Computed values

We ran DFT-r2SCAN on MnNbGe [P4/nmm] and found that its energy above hull is 57 meV/atom, its cohesive energy is 4.89 eV/atom, its states at Fermi level is 0.48 per eV per atom, its unenhanced Sommerfeld coefficient is 3.39 mJ/(mol K²) and its density is 8.15 g/cm³.